DFT-PBEsol run on hexagonal Hf6NiGa2 (#189) finished: unit-cell volume (9 atoms) = 169.2 Å³
MACE-MPA-0 (machine-learned potential) run on tetragonal LaMnTiPb2 (#119) (remark: not the ground state) finished: conventional cell volume (10 atoms) = 254.1 Å³
hybrid DFT (HSE06) run on trigonal Nb3W2Mo4 (#164) finished: volume of the conventional unit cell (9 atoms) = 145.4 Å³, volume per atom = 16.15 Å³
DFT-PBEsol run on monoclinic CoMo3 (#12) finished: cell volume (Z = 2) = 113.7 Å³
hybrid DFT (HSE06) run on trigonal ScTlSe2O8 (#164) finished: volume of the conventional unit cell = 217.4 Å³, number of atoms in the cell = 12, volume per atom = 18.12 Å³
hybrid DFT (HSE06) run on hexagonal Cd4IrAuIn2 (#187) finished: unit cell volume = 166.8 Å³, number of formula units Z = 1
DFT-PBEsol run on hexagonal Na2ZrF6 (sodium hexafluorozirconate) (#189) finished: unit cell volume = 101.9 Å³, number of atoms in the cell = 9
DFT-PBEsol run on tetragonal Co2NiAl3 (#123) finished: unit-cell volume (Z = 1) = 68.54 Å³
DFT-PBEsol run on WRu12 (Im-3) finished: conventional cell volume = 364.1 Å³, number of atoms in the cell = 26
DFT (r2SCAN) run on Sr2Ag5In3 (Ibam) finished: volume of the unit cell (Z = 4) = 990.4 Å³
LAK run on tetragonal ScSb2O4Cl (#123) finished: conventional cell volume = 122.0 Å³, number of atoms in the cell = 8
DFT (r2SCAN) run on tetragonal MnNiAl2 (#123) finished: conventional cell volume (4 atoms) = 50.76 Å³, volume per atom = 12.69 Å³
DFT (r2SCAN) run on A15 trivanadium silicide finished: conventional cell volume = 102.3 Å³, number of atoms in the cell = 8
DFT (r2SCAN) run on tetragonal Zr3GeO8 (#121) finished: unit cell volume = 263.9 Å³, number of formula units Z = 2, volume per atom = 11.00 Å³
DFT (r2SCAN) run on hexagonal Sc3SnO2 (#194) finished: unit cell volume = 176.4 Å³, number of atoms in the cell = 12
DFT (r2SCAN) run on tetragonal Ba6ZrO8 (#139) finished: unit-cell volume (30 atoms) = 589.5 Å³, volume per atom = 19.65 Å³
HSE06+D3(BJ) run on rhombohedral In2Sb2S3Se3 (#160) finished: unit cell volume (hexagonal axes) = 707.8 Å³, number of formula units Z = 3
PBE+D3 run on trigonal Ce2O3 (cerium(III) oxide) (#164) finished: conventional cell volume (5 atoms) = 75.50 Å³
PET-MAD-S 1.6 (machine-learned potential) run on Ti6CSb2 (Fm-3m) finished: volume of the unit cell (Z = 4) = 581.0 Å³
DFT-PBEsol run on orthorhombic WSbO5 (#62) finished: volume of the conventional unit cell (28 atoms) = 467.7 Å³
PET-OMat-S (machine-learned potential) run on monoclinic Hf4InGa (#12) finished: volume of the unit cell = 253.7 Å³, number of formula units Z = 2
DFT (LDA) run on monoclinic PdNiGe2 (#11) finished: unit-cell volume = 114.0 Å³, number of atoms in the cell = 8
DFT (r2SCAN) run on rocksalt scandium antimonide (#225) finished: unit cell volume (Z = 4) = 204.3 Å³
hybrid DFT (HSE06) run on orthorhombic TaV2C2 (#71) finished: volume of the conventional unit cell = 111.8 Å³, number of atoms in the cell = 10
hybrid DFT (HSE06) run on monoclinic Sc4NbTe4 (#12) finished: conventional cell volume = 464.5 Å³, number of atoms in the cell = 18, volume per atom = 25.81 Å³
vdW-DF run on Cu2O (Pn-3m) finished: cell volume V (6 atoms) = 84.86 Å³
DFT (r2SCAN) run on YbCoC2 (Amm2) finished: unit-cell volume (Z = 2) = 93.52 Å³
DFT-PBEsol run on beta-cristobalite silica (#122) finished: cell volume V (12 atoms) = 184.1 Å³, volume per atom = 15.34 Å³
DFT (r2SCAN) run on trigonal Zr5Al3C7 (#156) finished: conventional cell volume = 187.1 Å³, number of atoms in the cell = 15, volume per atom = 12.47 Å³
DFT (r2SCAN) run on orthorhombic RbSrBr3 (#63) finished: unit cell volume (Z = 4) = 746.0 Å³, volume per atom = 37.30 Å³
GFN1-xTB (tight binding) run on rhombohedral Sn7Si3 (#160) finished: unit-cell volume (hexagonal axes, 30 atoms) = 901.9 Å³, volume per atom = 30.06 Å³
r²SCAN+rVV10 run on triclinic Re3Se3SBr (#2) finished: cell volume (16 atoms) = 356.2 Å³, volume per atom = 22.26 Å³